Formula & Space group & System & Method & Remark & Result \\
\hline
Y8PtSe4S3 & #166 & - & HSE06 & - & calculated energy gap including spin-orbit interaction 0.00 eV \\
Cu2HfBr6 & #148 & - & r²SCAN+rVV10 & - & electron effective mass m* 0.95 m_e \\
Y2TaRh4Ge3 & #115 & - & r2SCAN & - & ratio of absorption cross-section to particle volume for a small sphere suspended in water at wavelengths of 400 to 700 nm 14 μm²/μm³; ratio of absorption cross-section to particle volume for a small sphere suspended in water at wavelengths of 700 to 1350 nm 5.7 μm²/μm³ \\
BaSnV2O8 & P-3 & - & r2SCAN & - & nearest-neighbour V–O distance 1.65 Å; nearest-neighbour Sn–O distance 2.04 Å; nearest-neighbour Ba–O distance 2.90 Å \\
La2GaGe & #11 & - & r2SCAN & - & atomic volume 27.6 Å^3/atom \\
CuScS2 & #62 & at 300 K & r2SCAN & - & 50% thermal conductivity accumulation frequency 44 cm^-1; 90% thermal conductivity accumulation frequency 150 cm^-1 \\
NiMoF6 & R-3 & +1.2% uniaxial strain along [0001] & r2SCAN & - & calculated direct band gap 0.639 eV \\
BaSrAl4O8 & P-31m & - & r2SCAN & - & E_hull 10 meV atom⁻¹; cohesion energy 6.25 eV per atom; crystal density 4.03 g/cm^3 \\
lanthanum niobate & #88 & vacancy on the lanthanum sublattice & r²SCAN with HSE06 band edges & further charges may be stable & number of unpaired spins in charge state +2 1; number of unpaired spins in charge state +1 2; number of unpaired spins in charge state -2 1; number of unpaired spins in charge state -3 0.00 \\
AgZnGaF6 & #163 & at 300 K & r2SCAN & - & heat-carrier mean free path (median) 5.8 nm; median heat-carrier speed 1.8 km/s; median lifetime of heat-carrying phonons 3.6 ps \\
LaScGeO5 & #15 & free carriers (electrons) & r²SCAN + spin-orbit coupling & - & Seebeck coefficient S at T = 900 K and doping concentration 1e+18 cm⁻³ -566 μV K⁻¹; Seebeck coefficient S at T = 900 K and doping concentration 1e+19 cm⁻³ -369 μV K⁻¹; Seebeck coefficient S at T = 900 K and doping concentration 1e+20 cm⁻³ -183 μV K⁻¹; Seebeck coefficient S at T = 900 K and doping concentration 1e+21 cm⁻³ -49 μV K⁻¹ \\
Hg2PoS & #122 & - & r²SCAN+rVV10 & - & atomic volume 31.2 Å^3/atom \\
Ag2CdSiTe4 & #82 & - & r2SCAN & - & bulk modulus B 44 GPa \\
Mo2P3As & #8 & neutral arsenic-on-phosphorus antisite defect (next to 1 As and 4 Mo), 36-atom cell, from the pure elements & r2SCAN & - & defect formation energy 0.76 eV \\
ZrSnPtTe6 & #8 & - & rVV10 & - & bulk modulus B 34 GPa \\
C7H7IN2O3 & #2 & - & r²SCAN+rVV10 & - & second-order elastic constant C45 -7.6 GPa; second-order elastic constant C46 2.0 GPa; second-order elastic constant C56 -5.2 GPa \\
cubic BaMoO3(110)/trigonal BeF2(10-11) & - & - & r²SCAN+rVV10 & - & shortest nearest-neighbor distance across the interface 1.52 Å; interface dipole -0.84 eV \\
MgSe/MgS on Zn0.4375Mg0.5625Se(001) & - & - & HSE06 + spin-orbit coupling & - & conduction band step from the first layer to the second layer 0.135 eV; valence band step from the second layer to the first layer 0.665 eV; calculated bandgap of the first layer 3.54 eV; calculated bandgap of the second layer 4.34 eV \\
wurtzite magnesium telluride & - & magnesium-site neodymium & r²SCAN+rVV10 with HSE06 band edges & further charges may be stable & zero-phonon line energy E_ZPL for capture of a hole by the defect with charge 0 2.44 eV; relaxation energy E_rel (hole capture, initial charge 0) 0.22 eV; mean phonon energy of the q → q + 1 hole-capture transition with q = 0 28 meV; lower bound on the Huang–Rhys factor S for hole capture in charge state 0 7.7; classical barrier for nonradiative hole capture in charge state 0 5.74 eV; photoluminescence peak energy for radiative recombination of a valence-band hole with the defect in charge state 0 2.22 eV \\
Ag2ScInSe4 & #82 & - & HSE06 & - & calculated E_gap 2.17 eV \\
SrS & Pm-3m & - & r2SCAN & - & electron effective mass m* 0.45 m_e \\
Tl2PaSb2Se6 & C2/m & - & r²SCAN+rVV10 & - & Bader partial charge averaged over Tl sites 0.57 e; Bader partial charge averaged over Pa sites 2.06 e; Bader partial charge averaged over Sb sites 1.06 e; Bader partial charge averaged over Se sites -0.89 e \\
K2CaCr2O8·2H2O & #2 & - & r2SCAN & - & effective mass of electrons at an angle of 5° to [110] 4.8 m_e; effective mass of electrons at an angle of 12° to [1−10] 7.9 m_e; electron m* at 7° relative to the a–b plane normal 11 m_e \\
CuMnVS4 & #74 & at 300 K & r2SCAN & - & third-order anharmonic force in classically sampled thermal configurations as a percent of the harmonic force 20; 100 × τ_4ph⁻¹/τ_total⁻¹ for heat-carrying modes 6; 100 × κ_C/(κ_P + κ_C) 4 \\